With r2SCAN, we obtain for a dilute B solute on C's site in Ti2C in Fd-3m (remark: with a chemical potential of -2.26 eV for the replaced atom) a dissolution energy from the elemental solute of -0.88 eV.
With r2SCAN, we obtain for a dilute Se solute in Al3TiN4 in Pm-3m (remark: it replaces N; with a chemical potential of -2.84 eV for the replaced atom) a dissolution energy from the elemental solute of 4.25 eV.
With r2SCAN, we obtain for Bi as a dilute alloying solute in ε-Cu₃Sn in #59 (remark: it replaces Sn; with a chemical potential of 0.0 eV for the replaced atom) a dissolution energy from the elemental solute of 0.89 eV.
With r2SCAN, we obtain for Cu as a dilute alloying solute in YZnSn₂ in #129 (remark: it replaces Zn; with a chemical potential of -0.14 eV for the replaced atom) a dissolution energy from the elemental solute of -0.11 eV.